First-principles data

r²SCAN+U predicts that Y2CrSbO7 in Imma, #74 (T/K = 300) has a phonon frequency below which 50% of the heat is carried of 74 cm^-1 and a phonon frequency below which 90% of the heat is carried of 229 cm^-1.
r²SCAN predicts that SmNi2Si2 in I4/mmm has a Fermi-level density of states of 0.60 per eV per atom.